r2SCAN predicts that monoclinic Tc2Li3O6 (C2/m) has a formation energy of -1.89 eV/atom.

r2SCAN predicts that tetragonal Ni4MnCa2Ge3 (P-4m2) has a formation energy of -0.47 eV/atom.

r2SCAN predicts that monoclinic GaPt8Pd2 (C2/m) has a formation energy of -0.18 eV/atom.

r2SCAN+rVV10 predicts that orthorhombic La2BaS4 (Cmcm) has a formation energy of -2.49 eV/atom.

r2SCAN gives trigonal V3Sr5O13 (P-3) a formation energy of -3.06 eV/atom.

r2SCAN+rVV10 gives monoclinic Np3ThRb3Se8 (C2/m) a formation energy of -1.79 eV/atom.

PET-OMat-S (machine-learned potential) predicts that monoclinic PtNi3Si4 (Pm) has a formation energy of -0.52 eV/atom.

PBEsol gives hexagonal In3Au2IrY3 (P-62m) a formation energy of -0.79 eV/atom.

Experimentally, RuSi (phase not stated) has a formation enthalpy of -84.098 kJ/mol. r2SCAN predicts that CsCl-type RuSi (Pm-3m) has a formation energy of -0.64 eV/atom.

r2SCAN gives triclinic Hf2ON2 (P1) a formation energy of -2.46 eV/atom.

r2SCAN+rVV10 gives triclinic C12H20Cl2ORuS (P-1) a formation energy of -0.22 eV/atom.

r2SCAN+rVV10 predicts that orthorhombic Y(HSeO3)(SeO3)·2H2O (P2_12_12_1) has a formation energy of -1.50 eV/atom.